formula  space group  theory  result
MgZrPd2Ga2  P-3m1  r2SCAN  Vzz at the Ga nucleus 12.9 ×10²¹ V/m²; Ga quadrupolar asymmetry parameter ηQ 0.00; abs(CQ) for Ga 53.4 MHz; highest pure quadrupole resonance frequency of gallium 26.7 MHz
C4H6AgN3  Pna21  r2SCAN+rVV10  Bader partial charge averaged over Ag sites 0.57 e; Bader partial charge averaged over C sites 0.53 e; Bader partial charge averaged over N sites -0.97 e; Bader partial charge averaged over H sites 0.04 e
Fe6NiRh4Ga  Pmmm  r2SCAN  magnetization M 1.9 μB/atom
CdGaSbS  R3m  HSE06  computed bandgap energy 0.9 eV